r2SCAN+rVV10 predicts that C9H11ClCuN6 [Pmn21] has a volume per atom of 10.3 A^3/atom.
r2SCAN+rVV10 gives SnFeRuZr [F-43m, no. 216] (uniaxial strain ∥ [110]: +2.4%) a volume per atom of 15.9 A^3/atom.
r²SCAN gives Ti2CuSe4 [Fd-3m, no. 227] a volume per atom of 20.8 A^3/atom.
HSE06 predicts that Pb2Pd2LaCa [P-3m1, no. 164] has a volume per atom of 24.4 A^3/atom.
AM05 predicts that ordered PbSbO2I0.5Cl0.5 [Amm2, no. 38] has a volume per atom of 20.7 A^3/atom.
PBEsol gives Cd2SnPb3Te6 [P-3m1, no. 164] (P-3m1 ordering, 17% unlike pairs) a volume per atom of 30.8 A^3/atom.
r2SCAN+D3(BJ) gives Pt2HfSe6 [P-3m1, no. 164] (at 8 gigapascals) a volume per atom of 19.7 A^3/atom.
r2SCAN+rVV10 predicts that ScKTeSe [R3m, no. 160] has a volume per atom of 28.7 A^3/atom.
r²SCAN predicts that Mg4LaCa [Imm2, no. 44] has a volume per atom of 29.8 A^3/atom.
PBEsol gives CrSn [P213] (remark: not the ground state) a volume per atom of 16.8 A^3/atom.
r2SCAN+rVV10 predicts that HfSn2SiO6 [R3, no. 146] (-1% biaxial strain parallel to (0001)) has a volume per atom of 15.0 A^3/atom.
r²SCAN predicts that Ga3Rh2Ba2 [P2_1/c, no. 14] has a volume per atom of 25.8 A^3/atom.